Calculated properties

We ran r2SCAN+rVV10 on Hg7SnP4Br6 in P213 and found that its total spin moment is 0.00 μB/formula unit.
When blythite (Mn5O12Si3) is calculated with HSE06, the total spin moment is 23.0 μB per formula unit.
When Co12InN3Zn3 in P4mm is calculated with r2SCAN (remark: the magnetic order is undecided), the net moment per formula unit is 0.00 μB.
When HgLa4Te3 in Cmmm is calculated with r2SCAN+rVV10, the total magnetic moment per formula unit is 0.00 μ_B.
When Hf3N8Nb4 in P6_3/mmc is calculated with r2SCAN, the net moment is 0.00 μB/formula unit.
When Co2Ni3RuTa2 in Amm2 is calculated with HSE06 (remark: another spin order may be lower), the total moment μ_tot is 2.25 μB per formula unit.
When CuSnTi in P6_3mc is calculated with PBE, the total spin moment per formula unit is 0.00 μB.
When CeIn5Rh in P4/mmm is calculated with AM05, the magnetic moment per formula unit is 0.71 μB.
We ran r2SCAN+rVV10 on NiS4W in Ibam and found that its total spin moment is 0.00 μB per formula unit.
We ran MS-PBEl on LaNiO4 in P-1 (remark: other calculations of this phase find no net moment) and found that its total moment μ_tot is 1.00 μB per formula unit.
When MnGeO3 (manganese metagermanate) in Pbca is calculated with r2SCAN+U, the magnetic moment is 0.00 μB per formula unit.
When SbScTe3 in Pnma is calculated with HSE06+D3, the net moment per formula unit is 0.00 μB.
We ran r2SCAN+rVV10 on La3Na4NpTe8 in R-3m and found that its total magnetic moment is 4.0 μB/formula unit.
When Ca7Mo4O19 in C2/m is calculated with HSE06, the magnetic moment per formula unit is 0.00 μB.
We ran HSE06 on Cu4Mg3O8Te in C2/m and found that its net moment per formula unit is 0.00 μB.
We ran r2SCAN on F6InV in Fm-3m and found that its magnetic moment is 2.0 μB per formula unit.